HSE06 predicts that interstitial B in amorphous LaAlO3 (remark: this method failed its lab check; a learned potential made the glass) has a standard deviation of the (+3/+2) trap level above E_V among sites of 0.28 eV, a standard deviation of the (+2/+1) trap level above E_V among sites of 0.20 eV and a standard deviation of the (+3/+1) trap level above E_V among sites of 0.23 eV.